Simulation summary

Q: What does PET-OMAD-S (machine-learned potential) give for Al2AsGa2P2Sb (Cmm2, No. 35)?
A: The unit cell volume is 365.8 Å³ and the number of atoms in the cell is 16.

Task: estimate the HSE06 result for Ag2CdSiS3Se (Cm).
Answer: unit cell volume (Z = 2) 372.6 Å³ and volume per atom 23.29 Å³

Q: What does r2SCAN give for Cd3Ho (Cmcm, No. 63)?
A: The unit cell volume is 367.2 Å³ and the number of atoms in the cell is 16.

Task: estimate the EAM (force field) result for FeNi5Pt (Imm2, No. 44).
Answer: unit cell volume (Z = 2) 158.7 Å³ and volume per atom 11.33 Å³

Q: What does r2SCAN+U give for F4MgMn (P21/c, No. 14)?
A: The unit cell volume (12 atoms) is 143.5 Å³.

Task: estimate the PBEsol result for V2SeS (P-6m2).
Answer: unit cell volume (4 atoms) 55.46 Å³

Task: estimate the r2SCAN result for MgAgAs-type PdSbYb.
Answer: unit cell volume 284.1 Å³, number of formula units Z 4 and volume per atom 23.67 Å³

Q: What does r2SCAN+rVV10 give for Cd(NH2)I (Pmma)?
A: The unit cell volume (Z = 2) is 184.3 Å³ and the volume per atom is 18.43 Å³.

Task: estimate the r2SCAN result for MgPtSi (Imm2).
Answer: unit cell volume (Z = 4) 195.7 Å³

Task: estimate the SG4 result for CaMgS2 (Cmcm).
Answer: unit cell volume 347.2 Å³ and number of atoms in the cell 16

Task: estimate the r2SCAN result for Cu2ZnTiS4 (I-4).
Answer: unit cell volume (Z = 2) 301.3 Å³ and volume per atom 18.83 Å³

Q: What does PBE give for ClO4Tl (F-43m, No. 216)?
A: The unit cell volume is 475.1 Å³, the number of atoms in the cell is 24 and the volume per atom is 19.80 Å³.

Task: estimate the optB88-vdW result for C2H6Zn (P21/c, No. 14).
Answer: unit cell volume (18 atoms) 178.2 Å³

Task: estimate the PBE result for Cd3HgTe6Zn2 (Cm, No. 8).
Answer: unit cell volume 816.7 Å³ and number of formula units Z 2

Q: What does PBEsol give for ZnAs2 (I4122)?
A: The unit cell volume is 249.6 Å³, the number of formula units Z is 4 and the volume per atom is 20.80 Å³.

Q: What does r2SCAN give for wurtzite CdSe (P63mc, No. 186)?
A: The unit cell volume (4 atoms) is 115.0 Å³.

Task: estimate the r2SCAN+rVV10 result for Br2CoCrS2 (P21/m, No. 11).
Answer: unit cell volume (12 atoms) 250.4 Å³

Task: estimate the PET-MAD-S 1.6 (machine-learned potential) result for CuFPSn (P4/mmm, No. 123).
Answer: unit cell volume 69.53 Å³ and number of atoms in the cell 4

Q: What does HSEsol+SOC give for CoPd2PtSi5 (P3m1, No. 156)?
A: The unit cell volume (Z = 1) is 133.1 Å³.

Task: estimate the r2SCAN+D3(BJ) result for Br6VZr (P-31m, No. 162).
Answer: unit cell volume (Z = 1) 241.7 Å³

Task: estimate the PBE result for GeSiSn (Cm, No. 8).
Answer: unit cell volume 315.7 Å³, number of atoms in the cell 12 and volume per atom 26.31 Å³

Task: estimate the r2SCAN result for A15 InNb3.
Answer: unit cell volume 149.7 Å³ and number of atoms in the cell 8

Q: What does r2SCAN+D4 give for AuKS (Cmcm, No. 63)?
A: The unit cell volume is 321.9 Å³ and the number of formula units Z is 4.

Task: estimate the PBEsol result for MnPt6Ti5 (Immm, No. 71).
Answer: unit cell volume (Z = 2) 352.9 Å³ and volume per atom 14.70 Å³